DFT results

The neutral point defect V_La in LaFeSi3 [I4mm, tetragonal] (25 atoms per supercell) was studied in r²SCAN, where its average nearest-neighbor outward relaxation at the defect site equals -0.156 angstrom and its maximum host-atom displacement equals 0.338 angstrom.

Within r²SCAN+rVV10 and r²SCAN, ZnN2H4Te [P21, monoclinic] is found to have a frequency of the strongest Raman-active phonon of 3347 cm-1, a percentage contribution of the strongest mode to the total integrated Raman intensity of 13, a scattering efficiency of the most intense Raman band of 260 ×10⁻⁹ per cm per sr, a combined scattering efficiency of all Raman-active modes of 1900 ×10⁻⁹ per cm per sr and an average electronic permittivity εel of 4.56.

Within PBEsol, ordered In0.75Ga0.25As0.5Sb0.5 [Fmm2, orthorhombic] (ε_biax = +1.5% in the (001) plane) is found to have a maximum first-shell In–neighbour separation r_max of 2.797 angstrom and an ε⊥ (normal to the (001) plane) of -1.674 %.

C_Ga–In_Ga in wurtzite GaN [P63mc, hexagonal] was studied in HSE06 (remark: shallow levels aren't counted), where its highest stable charge state q_max equals 2 e and its most negative stable charge state equals 0 e.

PbRuCl6 [C2/m] was studied in r²SCAN+rVV10, where its separation of the two highest valence bands in the VBM spin channel equals 0.46 eV.

Within r²SCAN+rVV10, TeOF2 [P21, monoclinic] is found to have a mean on-site interatomic force constant (IFC) for Te of 433 N/m, a mean on-site interatomic force constant (IFC) for O of 264 N/m and a mean on-site interatomic force constant (IFC) for F of 106 N/m.

Ba3Mg2Cu2P4 [P-3m1, trigonal] was studied in r²SCAN, where its average partial charge on barium by Bader partitioning equals 1.32 e, its average partial charge on magnesium by Bader partitioning equals 1.60 e, its average partial charge on copper by Bader partitioning equals 0.00 e and its average partial charge on phosphorus by Bader partitioning equals -1.79 e.

ZrRh4Sn3 [I4/mmm, tetragonal] was studied in r²SCAN, where its formation energy equals -0.55 eV atom⁻¹.